Computed values

r²SCAN+rVV10 with independent particles and HSE06's gap, at 589 nm gives trigonal LiInP2Se6 (#163) a birefringence Δn at 589 nm for a photon energy below the direct gap of 0.455 and a refractive index n at 589 nm (below the direct band gap) of 2.96.
r²SCAN with independent particles and HSE06's gap, at 589 nm predicts that cubic Na14F13 (#225) has a birefringence Δn at 589 nm for a photon energy below the direct gap of 0.000.
r²SCAN with independent particles and HSE06's gap, at 589 nm gives orthorhombic YSBr (#59) a birefringence Δn at 589 nm for a photon energy below the direct gap of 0.139 and a refractive index n at 589 nm (below the direct band gap) of 2.12.
r²SCAN with independent particles and HSE06's gap, at 589 nm gives monoclinic Hg3TiMoO2F8 (#4) a birefringence Δn at 589 nm for a photon energy below the direct gap of 0.599 and a refractive index n at 589 nm (below the direct band gap) of 2.13.